Formula  Symmetry  System  Theory  Remark  Result
rhombohedral As$_{8}$Te$_{9}$  R-3m, No. 166  holes  r2SCAN + SOC  The undoped crystal's own electrons and holes change the coefficient by 10 μV/K or more up to 10¹⁹ per cm³ at 300 K, up to 10²⁰ at 600 K and up to 10²⁰ at 900 K, and the second set's often at heavier doping and lower temperature too. Those values, of which some even have their sign reversed, hang on the overlap, and on giving electrons and holes the same relaxation time. r2SCAN can close a real gap. HSE06 gives these bands no gap  Seebeck coefficient at 600 K (doping 1e+20 per cm³) 67 μV/K; Seebeck coefficient at 600 K (doping 1e+21 per cm³) 58 μV/K
orthorhombic TaZn$_{2}$N$_{3}$  Cmc2$_{1}$, No. 36  holes  HSE06 + SOC  -  Seebeck coefficient at 600 K (doping 1e+18 per cm³) 706 μV/K; Seebeck coefficient at 600 K (doping 1e+19 per cm³) 508 μV/K; Seebeck coefficient at 600 K (doping 1e+20 per cm³) 312 μV/K; Seebeck coefficient at 600 K (doping 1e+21 per cm³) 132 μV/K
hexagonal Mo$_{3}$TlTe$_{3}$  P6$_{3}$/m, No. 176  electrons  HSE06 + SOC  -  Seebeck coefficient at 600 K (doping 1e+18 per cm³) 8 μV/K; Seebeck coefficient at 600 K (doping 1e+19 per cm³) 7 μV/K; Seebeck coefficient at 600 K (doping 1e+20 per cm³) -4 μV/K; Seebeck coefficient at 600 K (doping 1e+21 per cm³) -27 μV/K
orthorhombic MgCaO$_{2}$  Pnma, No. 62  electrons  r2SCAN + SOC  -  Seebeck coefficient at 600 K (doping 1e+18 per cm³) -490 μV/K; Seebeck coefficient at 600 K (doping 1e+19 per cm³) -296 μV/K; Seebeck coefficient at 600 K (doping 1e+20 per cm³) -136 μV/K; Seebeck coefficient at 600 K (doping 1e+21 per cm³) -55 μV/K
hexagonal BiCO$_{3}$F  P-62m, No. 189  electrons  r2SCAN + SOC  -  Seebeck coefficient at 600 K (doping 1e+18 per cm³) -656 μV/K; Seebeck coefficient at 600 K (doping 1e+19 per cm³) -458 μV/K; Seebeck coefficient at 600 K (doping 1e+20 per cm³) -264 μV/K; Seebeck coefficient at 600 K (doping 1e+21 per cm³) -110 μV/K
monoclinic BiLaO$_{4}$  P2$_{1}$/c, No. 14  electrons  r2SCAN + SOC  -  Seebeck coefficient at 600 K (doping 1e+18 per cm³) -526 μV/K; Seebeck coefficient at 600 K (doping 1e+19 per cm³) -331 μV/K; Seebeck coefficient at 600 K (doping 1e+20 per cm³) -155 μV/K; Seebeck coefficient at 600 K (doping 1e+21 per cm³) -56 μV/K
CdC7H2O6·3H2O  P1  electrons  HSE06 + SOC  The electrons are so heavy that they may hop rather than move in bands, which the calculation assumes  Seebeck coefficient at 600 K (doping 1e+18 per cm³) -771 μV/K; Seebeck coefficient at 600 K (doping 1e+19 per cm³) -573 μV/K; Seebeck coefficient at 600 K (doping 1e+20 per cm³) -375 μV/K; Seebeck coefficient at 600 K (doping 1e+21 per cm³) -175 μV/K
TiBe  Pm-3m  holes  r2SCAN + SOC  The undoped crystal's own electrons and holes change the coefficient by 10 μV/K or more up to 10²¹ per cm³ at 300 K, up to 10²¹ at 600 K and up to 10²¹ at 900 K, and the second set's often at heavier doping and lower temperature too. Those values hang on the overlap, and on giving electrons and holes the same relaxation time. HSE06 gives these bands no gap  Seebeck coefficient at 600 K (doping 1e+18 per cm³) 29 μV/K; Seebeck coefficient at 600 K (doping 1e+19 per cm³) 29 μV/K; Seebeck coefficient at 600 K (doping 1e+20 per cm³) 30 μV/K; Seebeck coefficient at 600 K (doping 1e+21 per cm³) 34 μV/K
trigonal Pt$_{2}$TlS$_{3}$  P-3m1, No. 164  electrons  HSE06 + SOC  -  Seebeck coefficient at 600 K (doping 1e+18 per cm³) -679 μV/K; Seebeck coefficient at 600 K (doping 1e+19 per cm³) -480 μV/K; Seebeck coefficient at 600 K (doping 1e+20 per cm³) -285 μV/K; Seebeck coefficient at 600 K (doping 1e+21 per cm³) -106 μV/K
C4H6AgN3O3S  #2  electrons  HSE06 + SOC  -  Seebeck coefficient at 600 K (doping 1e+18 per cm³) -664 μV/K; Seebeck coefficient at 600 K (doping 1e+19 per cm³) -466 μV/K; Seebeck coefficient at 600 K (doping 1e+20 per cm³) -269 μV/K; Seebeck coefficient at 600 K (doping 1e+21 per cm³) -81 μV/K
Mg3HgTe4  P-43m  electrons  HSE06 + SOC  -  Seebeck coefficient at 600 K (doping 1e+18 per cm³) -402 μV/K; Seebeck coefficient at 600 K (doping 1e+19 per cm³) -219 μV/K; Seebeck coefficient at 600 K (doping 1e+20 per cm³) -82 μV/K
triclinic NaP$_{15}$  P-1, No. 2  holes  r2SCAN + SOC  -  Seebeck coefficient at 600 K (doping 1e+18 per cm³) 728 μV/K; Seebeck coefficient at 600 K (doping 1e+19 per cm³) 529 μV/K; Seebeck coefficient at 600 K (doping 1e+20 per cm³) 331 μV/K; Seebeck coefficient at 600 K (doping 1e+21 per cm³) 135 μV/K
Ba3In2O5F2  I4/mmm  electrons  r2SCAN + SOC  -  Seebeck coefficient at 600 K (doping 1e+18 per cm³) -476 μV/K; Seebeck coefficient at 600 K (doping 1e+19 per cm³) -281 μV/K; Seebeck coefficient at 600 K (doping 1e+20 per cm³) -111 μV/K
rhombohedral ordered In$_{0.25}$Al$_{0.75}$BO$_{3}$  R32, No. 155  electrons  HSE06 + SOC  -  Seebeck coefficient at 600 K (doping 1e+18 per cm³) -511 μV/K; Seebeck coefficient at 600 K (doping 1e+19 per cm³) -315 μV/K; Seebeck coefficient at 600 K (doping 1e+20 per cm³) -137 μV/K
β-Zn2P2O7  C2/m  holes  r2SCAN + SOC  -  Seebeck coefficient at 600 K (doping 1e+18 per cm³) 654 μV/K; Seebeck coefficient at 600 K (doping 1e+19 per cm³) 456 μV/K; Seebeck coefficient at 600 K (doping 1e+20 per cm³) 261 μV/K; Seebeck coefficient at 600 K (doping 1e+21 per cm³) 96 μV/K
Ge2SeS  P21/m  electrons  r2SCAN + SOC  The undoped crystal's own electrons and holes change the coefficient by 10 μV/K or more up to 10¹⁸ per cm³ at 900 K, and the second set's often at heavier doping and lower temperature too. Those values hang on the gap, and on giving electrons and holes the same relaxation time. r2SCAN usually makes a gap too narrow. HSE06 gives these bands a gap of 1.52 eV  Seebeck coefficient at 600 K (doping 1e+18 per cm³) -666 μV/K; Seebeck coefficient at 600 K (doping 1e+19 per cm³) -468 μV/K; Seebeck coefficient at 600 K (doping 1e+20 per cm³) -273 μV/K; Seebeck coefficient at 600 K (doping 1e+21 per cm³) -97 μV/K
monoclinic WSr$_{3}$O$_{6}$  C2/m, No. 12  electrons  r2SCAN + SOC  -  Seebeck coefficient at 600 K (doping 1e+18 per cm³) -672 μV/K; Seebeck coefficient at 600 K (doping 1e+19 per cm³) -474 μV/K; Seebeck coefficient at 600 K (doping 1e+20 per cm³) -286 μV/K; Seebeck coefficient at 600 K (doping 1e+21 per cm³) -135 μV/K
tetragonal ordered Ba$_{0.5}$Sr$_{0.5}$MgF$_{4}$  I-4, No. 82  electrons  HSE06 + SOC  -  Seebeck coefficient at 600 K (doping 1e+18 per cm³) -501 μV/K; Seebeck coefficient at 600 K (doping 1e+19 per cm³) -305 μV/K; Seebeck coefficient at 600 K (doping 1e+20 per cm³) -129 μV/K
trigonal Zn$_{2}$Sr$_{2}$O$_{2}$SeS  P3m1, No. 156  holes  HSE06 + SOC  -  Seebeck coefficient at 600 K (doping 1e+18 per cm³) 533 μV/K; Seebeck coefficient at 600 K (doping 1e+19 per cm³) 336 μV/K; Seebeck coefficient at 600 K (doping 1e+20 per cm³) 153 μV/K; Seebeck coefficient at 600 K (doping 1e+21 per cm³) 67 μV/K
monoclinic BaS$_{2}$C$_{2}$N$_{2}$  C2/c, No. 15  holes  r2SCAN + SOC  The holes are so heavy that they may hop rather than move in bands, which the calculation assumes  Seebeck coefficient at 600 K (doping 1e+18 per cm³) 817 μV/K; Seebeck coefficient at 600 K (doping 1e+19 per cm³) 619 μV/K; Seebeck coefficient at 600 K (doping 1e+20 per cm³) 421 μV/K; Seebeck coefficient at 600 K (doping 1e+21 per cm³) 225 μV/K
tetragonal NaKO  P4/nmm, No. 129  electrons  r2SCAN + SOC  -  Seebeck coefficient at 600 K (doping 1e+18 per cm³) -461 μV/K; Seebeck coefficient at 600 K (doping 1e+19 per cm³) -266 μV/K; Seebeck coefficient at 600 K (doping 1e+20 per cm³) -102 μV/K
NaSr2IO6  P21/c  electrons  r2SCAN + SOC  -  Seebeck coefficient at 600 K (doping 1e+18 per cm³) -526 μV/K; Seebeck coefficient at 600 K (doping 1e+19 per cm³) -330 μV/K; Seebeck coefficient at 600 K (doping 1e+20 per cm³) -150 μV/K; Seebeck coefficient at 600 K (doping 1e+21 per cm³) -42 μV/K
monoclinic Sr$_{2}$Sb$_{2}$O$_{2}$Se$_{3}$  C2/m, No. 12  holes  HSE06 + SOC  -  Seebeck coefficient at 600 K (doping 1e+18 per cm³) 518 μV/K; Seebeck coefficient at 600 K (doping 1e+19 per cm³) 323 μV/K; Seebeck coefficient at 600 K (doping 1e+20 per cm³) 160 μV/K; Seebeck coefficient at 600 K (doping 1e+21 per cm³) 58 μV/K
rhombohedral YLaO$_{2}$  R-3m, No. 166  electrons  HSE06 + SOC  -  Seebeck coefficient at 600 K (doping 1e+18 per cm³) -20 μV/K; Seebeck coefficient at 600 K (doping 1e+19 per cm³) -22 μV/K; Seebeck coefficient at 600 K (doping 1e+20 per cm³) -38 μV/K; Seebeck coefficient at 600 K (doping 1e+21 per cm³) -68 μV/K